With DFT-HSE06, we obtain for YScO2Te [Cmcm] a cell volume V (20 atoms) of 354.4 Å³ and a volume per atom of 17.72 Å³.

With DFT-r2SCAN, we obtain for FeGaGe [F-43m] (remark: doubtful: a missing or small moment may come from starting with too little spin, or none) a cell volume V (Z = 4) of 176.5 Å³ and a volume per atom of 14.71 Å³.

With MACE-MPA-0 (machine-learned potential), we obtain for LaCrCl3F3 [Fmm2] a cell volume V of 818.3 Å³ and a number of atoms in the cell of 32.

With DFT-PBEsol, we obtain for alpha-quartz silicon(IV) oxide a cell volume V of 110.3 Å³ and a number of formula units Z of 3.

Calculations on LiLaTe2 [R-3m] with r2SCAN-L yield a cell volume V (hexagonal axes, 12 atoms) of 380.2 Å³.

With DFT-r2SCAN, we obtain for LiBSe2O8 [P-4] a cell volume V of 156.5 Å³, a number of atoms in the cell of 12 and a volume per atom of 13.04 Å³.

With DFT-r2SCAN, we obtain for MgCrZr2N4 [I-4m2] a cell volume V of 176.2 Å³ and a number of atoms in the cell of 16.

Calculations on double perovskite strontium aluminum niobate with DFT-r2SCAN yield a cell volume V of 472.6 Å³ and a number of formula units Z of 4.

Calculations on Pd5AlGe [P4/mmm] with DFT-PBEsol yield a cell volume V of 105.1 Å³, a number of formula units Z of 1 and a volume per atom of 15.02 Å³.

With r2SCAN+rVV10, we obtain for ordered YSb0.75As0.25 [Cmmm] a cell volume V of 452.0 Å³ and a number of atoms in the cell of 16.

Calculations on Li2BaSe2 [I4/mmm] with DFT-r2SCAN yield a cell volume V (Z = 2) of 231.1 Å³.

With DFT (LDA), we obtain for B1 lead monotelluride a cell volume V of 263.0 Å³, a number of atoms in the cell of 8 and a volume per atom of 32.88 Å³.

Calculations on ordered W0.5Mo0.5O3 [Fm-3m] with PET-OMAD-S (machine-learned potential) yield a cell volume V (32 atoms) of 438.8 Å³.

With DFT-r2SCAN, we obtain for Lu13Ni5 [Immm] a cell volume V (Z = 2) of 832.3 Å³.

With DFT-r2SCAN, we obtain for YRu2Ge2 [I4/mmm] a cell volume V (10 atoms) of 177.0 Å³.

With PET-OMat-S (machine-learned potential), we obtain for L12 MnZn3 [Pm-3m] (remark: not the ground state) a cell volume V (4 atoms) of 51.74 Å³.

With MACE-MPA-0 (machine-learned potential), we obtain for YPdGe2 [P2_1/m] a cell volume V (Z = 2) of 159.4 Å³.

With SevenNet-0 (machine-learned potential), we obtain for Ca3GeS [Pm-3m] a cell volume V (5 atoms) of 145.9 Å³.

Calculations on Ca2Ag3RuO6 [C2/m] with DFT-r2SCAN yield a cell volume V (24 atoms) of 357.8 Å³.

Calculations on CdPbSeTe [P3m1] with DFT-r2SCAN yield a cell volume V (4 atoms) of 151.0 Å³.

Calculations on Mg2Cu4S3Te3 [P3m1] with PET-OMat-S (machine-learned potential) yield a cell volume V of 279.0 Å³ and a number of formula units Z of 1.

With DFT-r2SCAN, we obtain for TiWO5 [I4mm] a cell volume V (Z = 2) of 242.1 Å³.

With revTPSS, we obtain for LaPd3RhHg [R3m] a cell volume V (hexagonal axes) of 324.6 Å³, a number of formula units Z of 3 and a volume per atom of 18.03 Å³.

With DFT-r2SCAN, we obtain for BaOsF6 [R-3] a cell volume V (hexagonal axes, Z = 3) of 343.9 Å³ and a volume per atom of 14.33 Å³.